CoMnO2 (Pmc21, no. 26)
functional: r2SCAN+U
unit cell volume: 100.9 Å³
number of formula units Z: 2
volume per atom: 12.61 Å³

Sc2TiSiO7 (Cm, no. 8)
functional: rigid-ion Morse (force field)
unit cell volume: 274.6 Å³
number of formula units Z: 2